First-principles data

PdAs2 [C2/c, monoclinic] by r2SCAN meta-GGA => volume of the unit cell 239.0 Å³, number of formula units Z 4, volume per atom 19.92 Å³
NaMnAsO4 [Imma, orthorhombic] by r2SCAN+U => volume of the unit cell (28 atoms) 318.6 Å³, volume per atom 11.38 Å³
Pd3Ag [C2/m, monoclinic] by DFT (PBEsol) => volume of the unit cell 120.1 Å³, number of formula units Z 2
Al2GaTe2S2 [Pm, monoclinic] by DFT (PBE) => volume of the unit cell 374.2 Å³, number of atoms in the cell 14